IrNi₃ (#12) by r2SCAN meta-GGA → G-modulus 120 GPa, modulus of elasticity 309 GPa, Poisson's ratio σ 0.29, volumetric mass density 13.1 g/cc, bulk modulus 245 GPa, universal anisotropy 0.66
Ni₃CoLa₂Sb₄ (#115) by r2SCAN meta-GGA → bulk modulus 101 GPa
a-AlYHfTiOx (Al:Y:Hf:Ti = 44:23:19:14) by r2SCAN+rVV10 (remark: a learned potential made the glass) → isochoric specific heat capacity from harmonic phonons at 500 K 0.581 kJ/(kg K), isochoric specific heat capacity from harmonic phonons at 600 K 0.605 kJ/(kg K)
PdCs₂F₆ (#225), hole carriers by r2SCAN + spin-orbit coupling (remark: The holes are so heavy that they may hop rather than move in bands, which the calculation assumes) → thermoelectric power (TEP) at 600 K with doping of 1e+18 per cubic centimetre 911 uV/K, thermoelectric power (TEP) at 600 K with doping of 1e+19 per cubic centimetre 712 uV/K, thermoelectric power (TEP) at 600 K with doping of 1e+20 per cubic centimetre 514 uV/K, thermoelectric power (TEP) at 600 K with doping of 1e+21 per cubic centimetre 321 uV/K
Rh₄LaB (#191) by r2SCAN meta-GGA → N(EF) 0.99 per eV per atom
Mn₂ThGe₂ (#139) by r2SCAN meta-GGA → unscreened Drude plasma frequency ħω_p 2.36 eV, minimum principal-axis bare plasma energy ħω_p,min 1.98 eV, position of the lowest plasmon resonance 15.71 eV, total solar absorptance of an opaque surface 49 %, T_lum (film thickness 10 nm) 22 %, width of the energy range where the principal components of Re ε differ in sign 0.00 eV
U₃Ba₄NaO₁₂ (#229) by r2SCAN+U → size of the spin moment per uranium atom with spin-orbit interaction included 0.79 μB
RuY₂Ca (#123) by r2SCAN meta-GGA (remark: metallic, and in good metals electrons carry most of the heat) → carrier thermal conductivity at 300 K according to the Wiedemann–Franz law 58 W/(m·K), ratio of bulk to shear moduli (K/G) 2.02, longitudinal elastic wave velocity (vl) 4.12 km/s, transverse sound velocity 2.25 km/s, Debye velocity 2.51 km/s, ΘD 244 K, amorphous limit of the lattice thermal conductivity 0.51 W/(m·K)
InNi₂Y₂ (#65) by r2SCAN meta-GGA → root-mean-square displacement of Y along one axis at 298 K 0.086 Å, root-mean-square displacement of Ni along one axis at 298 K 0.095 Å, root-mean-square displacement of In along one axis at 298 K 0.098 Å
Ba4Ge3O10 (I4/mmm), +0.75% uniaxial strain along [110] by r2SCAN meta-GGA → wavenumber of the lowest-lying optical phonon at the Brillouin zone centre (negative if imaginary) 65.09 cm⁻¹
AlMg₂AgS₄ (#121) by r2SCAN meta-GGA → high-frequency dielectric constant ε∞ 4.44, ionic dielectric constant ε_ion 2.43, refr. index 2.11, Δn 0.059, sub-bandgap reflectance 0.127, electronic contribution to the polarizability 22.4 Å³ per formula unit
Ge₀.₈₆₇Mg₀.₁₃₃Te (#160), randomly mixed alloy by HSE06 hybrid DFT → Eg to the CB edge at the BZ-boundary k-point (0, 0, 1.5) 1.28 eV, separation between the VBM and the conduction-band edge close to wave vector (0.37, 0, 0.44) 1.29 eV